First-principles data

RbGeCl3 (P21/m) was studied in rev-vdW-DF2, where its unit cell volume (10 atoms) equals 303.9 Å³. Within GGA-PBEsol, LiAlO2 (P63/mmc) is found to have a unit cell volume (8 atoms) of 78.23 Å³. Within HSE06 hybrid DFT, layered LiCoO₂ is found to have a unit cell volume (hexagonal axes) of 94.80 Å³ and a number of atoms in the cell of 12. the zirconium molybdenum carbide Zr₄MoC₄ (I4/m, No. 87) was studied in r2SCAN meta-GGA, where its unit cell volume (Z = 2) equals 247.2 Å³ and its volume per atom equals 13.73 Å³. Within r2SCAN0, B2 O5 Si1 (C2, No. 5) is found to have a unit cell volume (16 atoms) of 224.6 Å³. Within SevenNet-l3i5 (machine-learned potential), zinc blende SnGe is found to have a unit cell volume of 231.4 Å³ and a number of formula units Z of 4. Within HSE06 hybrid DFT, ordered Hg₀.₅Cd₀.₅Se (Pmc2₁, No. 26) is found to have a unit cell volume (8 atoms) of 234.1 Å³. Within r2SCAN meta-GGA, BeSiAs2 (Pmc21) is found to have a unit cell volume (8 atoms) of 151.2 Å³. CrFeCoGaC (Pmmm) was studied in r2SCAN meta-GGA, where its unit cell volume equals 55.03 Å³, its number of formula units Z equals 1 and its volume per atom equals 11.01 Å³. Hf2TiSSe5 (P3m1) was studied in HSE06+D3(BJ), where its unit cell volume equals 198.4 Å³ and its number of atoms in the cell equals 9. Within r2SCAN+rVV10, As2 Ta3 Te2 (R3̄m, No. 166) is found to have a unit cell volume (hexagonal axes) of 893.8 Å³ and a number of atoms in the cell of 42. Within r2SCAN meta-GGA, the silver gold selenide AgAuSe₄ (P2₁/m, No. 11) is found to have a unit cell volume of 291.5 Å³ and a number of formula units Z of 2. Within HSE06 hybrid DFT, the titanium rhodium phosphide TiRhP (F4̄3m, No. 216) is found to have a unit cell volume (12 atoms) of 184.6 Å³ and a volume per atom of 15.39 Å³. B1 Li9 N4 (C2/m, No. 12) was studied in r2SCAN meta-GGA, where its unit cell volume (28 atoms) equals 281.1 Å³. Within DFT-LDA, the Sc-Ni-Ga compound ScNi₄Ga (Cmmm, No. 65) is found to have a unit cell volume of 149.5 Å³ and a number of formula units Z of 2. orthorhombic LaInO₃ was studied in GGA-PBEsol, where its unit cell volume (Z = 4) equals 278.0 Å³. Within r2SCAN-L, Sn3GeSe4 (P2/c) is found to have a unit cell volume of 445.5 Å³, a number of atoms in the cell of 16 and a volume per atom of 27.85 Å³. Within r2SCAN meta-GGA, the sodium molybdenum oxide Na₄MoO₄ (Cmcm, No. 63) is found to have a unit cell volume (36 atoms) of 513.0 Å³. Within optB88-vdW, A15 Cr₃Ga is found to have a unit cell volume of 96.16 Å³, a number of formula units Z of 2 and a volume per atom of 12.02 Å³. Within PET-OMAD-S (machine-learned potential), Mg1 Pb1 S1 Se1 (R3m, No. 160) is found to have a unit cell volume (hexagonal axes, Z = 3) of 274.1 Å³. the lithium gold silicide Li₂AuSi (F4̄3m, No. 216) was studied in optB88-vdW, where its unit cell volume equals 225.6 Å³, its number of atoms in the cell equals 16 and its volume per atom equals 14.10 Å³. Within GGA-PBE, H1 S1 Sc1 (P6₃/mmc, No. 194) is found to have a unit cell volume of 75.78 Å³ and a number of formula units Z of 2. Ga3 In3 N4 Sb2 (P3m1, No. 156) was studied in PET-OMat-S (machine-learned potential), where its unit cell volume equals 225.0 Å³ and its number of formula units Z equals 1. ordered Sr₁.₅Ca₀.₅Si₀.₅Ge₀.₅O₄ (C2, No. 5) was studied in HSE06 hybrid DFT, where its unit cell volume equals 422.7 Å³, its number of atoms in the cell equals 28 and its volume per atom equals 15.10 Å³.